{"compound": "Lu1 O4 W1 (010)", "space_group": "P2/c", "method": "r2SCAN", "E_surf [J m⁻²]": 0.92}
{"compound": "Ti6NiSb2", "space_group": "P-62m", "method": "r2SCAN", "enthalpy of formation [eV atom⁻¹]": -0.49}
{"compound": "Al1 N1 Ti2", "space_group": "P6_3/mmc", "method": "PBEsol", "near-Fermi-level density of states (DOS, window half-width ≈ 0.4 eV) [states/eV per atom]": 0.439}
{"compound": "Fe1 Na2 S2", "space_group": "Ibam", "method": "r²SCAN shifted to the HSE06 gap", "refractive index n along [100] at λ = 589 nm": 2.20, "b-axis refractive index at 589 nm": 2.12, "refractive index for 589 nm light polarised parallel to the c-axis": 2.94}
{"compound": "Ba2 Ge1 O4", "space_group": "P2_1/c", "system": "iron incorporated on the germanium sublattice (Fe_Ge), in the growth that favours it most", "method": "r²SCAN with HSE06 band edges", "remark": "further charges may be stable", "formation energy E_f of the defect with charge +2 for a Fermi level at the top of the valence band [eV]": -3.16, "formation energy E_f of the defect with charge +1 for a Fermi level at the top of the valence band [eV]": -1.96, "formation energy E_f of the defect with charge -1 for a Fermi level at the top of the valence band [eV]": 2.83, "formation energy E_f of the defect with charge -2 for a Fermi level at the top of the valence band [eV]": 8.14}
{"compound": "O9 Rb2 Si3 Ti1", "space_group": "P6_3/m", "system": "conduction-band electrons", "method": "r²SCAN + SOC", "remark": "The electrons are so heavy that they may hop rather than move in bands, which the calculation assumes", "thermopower at 900 K for a doping level of 1e+18 cm⁻³ [μV K⁻¹]": -860, "thermopower at 900 K for a doping level of 1e+19 cm⁻³ [μV K⁻¹]": -662, "thermopower at 900 K for a doping level of 1e+20 cm⁻³ [μV K⁻¹]": -463, "thermopower at 900 K for a doping level of 1e+21 cm⁻³ [μV K⁻¹]": -262}
{"compound": "ErP", "space_group": "Fm-3m", "method": "HSE06", "remark": "4f levels left out", "theoretical band gap [eV]": 0.00}
{"compound": "As4 S1 Te2", "space_group": "R-3m", "method": "r²SCAN0", "theoretical band gap [eV]": 0.00}